Calculations on Au2Sr3O4 [Pnnm, #58] with DFT-r2SCAN yield a density of 7.33 g/cm³, an energy above competing phases of 70 meV/atom and a cohesive energy of 4.65 eV/atom. Calculations on ZnHfN2 [P3m1] with PET-OMAD-S+D3(BJ) (machine-learned potential) yield an elastic constant C44 of 41.05 GPa, a Poisson's ratio (Hill average) of 0.328, a longitudinal speed of sound in a polycrystal of 5.687 km/s, a transverse speed of sound in a polycrystal of 2.880 km/s and an elastic Debye temperature of 424.5 K. With r²SCAN+rVV10 with HSE06 band edges, we obtain for HfS2 on PdSe2 (remark: this method failed a lab check: barrier for holes) a hole barrier from the lower sheet into the upper of 0.835 eV. With DFT-r2SCAN, we obtain for EuNiH3 [Pm-3m] an interband ε2 (0.5 eV) of 43, an interband ε2 (0.75 eV) of 15, an interband ε2 (1 eV) of 1.5, an interband ε2 (1.25 eV) of 1.0, an interband ε2 (1.5 eV) of 2.3 and an interband ε2 (2 eV) of 5.0. Calculations on Cu3WSe4 [P-43m] with DFT-r2SCAN yield a unscreened plasma energy of free electrons of 1.07 eV, a lowest plasmon of 18.18 eV, a sunlight absorbed by an opaque piece of 72 %, a daylight through a 10 nm film of 52 % and a mean interband ε2 from 800 to 2500 nm of 1.4. With r²SCAN+U, we obtain for VBeF4 [Cmcm, #63] a formation energy of -3.2 eV/atom. With DFT-r2SCAN, we obtain for IrNdGe [Pnma, #62] an electrons per atom (filled shells, Ge 4p) of 2.8 and a band centre from the Fermi level (filled shells, Ge 4p) of -3.29 eV. Calculations on Ni2Pd2PtFe3 [Amm2, #38] (+1% (010) biaxial strain) with PET-OMat-S (machine-learned potential) yield an energy relative to the unstrained cell of 1.610 meV/atom and a mean in-plane stress, positive in tension of 1.916 GPa. With r²SCAN+U, we obtain for VZr2Ba3O9 [C2/m, #12] a highest phonon frequency of 794 cm-1, a highest longitudinal phonon frequency at gamma of 788 cm-1, a mean phonon frequency of 295 cm-1, a Debye temperature of the mean phonon frequency of 565 K, a widest phonon gap of 105 cm-1 and a zero point energy of 54.8 meV/atom. Calculations on CuY4Te3 [Cmmm, #65] with r²SCAN+rVV10 yield a mean Bader charge (Y) of 1.64 e, a mean Bader charge (Cu) of -2.09 e and a mean Bader charge (Te) of -1.50 e. Calculations on TaAm2AlO6 [I4/m, #87] with DFT-r2SCAN yield a distance to the next valence band of its spin of 0.00 eV. Calculations on Al5Sb3Te3 [Pmm2, #25] with DFT-r2SCAN yield a density of 4.29 g/cm³, an energy above competing phases of 11 meV/atom and a cohesive energy of 3.34 eV/atom. Calculations on AsTeSe2 [P1, #1] with optB86b-vdW yield a formation energy of 0.0 eV/atom. Calculations on CaZn2Si2O7·H2O [Aea2, #41] with DFT-r2SCAN yield a rms displacement at 298 K (Ca, a) of 0.099 Å, a rms displacement at 298 K (Ca, b) of 0.084 Å, a rms displacement at 298 K (Ca, c) of 0.086 Å, a rms displacement at 298 K (Zn, a) of 0.082 Å, a rms displacement at 298 K (Zn, b) of 0.082 Å and a rms displacement at 298 K (Zn, c) of 0.091 Å. Calculations on Ga5Ni3Ca2 [Ibam, #72] with DFT-r2SCAN yield an electrons per atom (filled shells, Ni 3d) of 8.9, a band centre from the Fermi level (filled shells, Ni 3d) of -1.88 eV, an electrons per atom (filled shells, Ga 4s) of 1.3, a band centre from the Fermi level (filled shells, Ga 4s) of -6.37 eV, an electrons per atom (filled shells, Ga 4p) of 2.5 and a band centre from the Fermi level (filled shells, Ga 4p) of -2.93 eV. Calculations on a small electron polaron in BiY3O7 [P-1, #2] with DFT-r2SCAN yield a trapping energy of 0.64 eV, a level below conduction band of 1.60 eV and a distortion energy of 0.96 eV.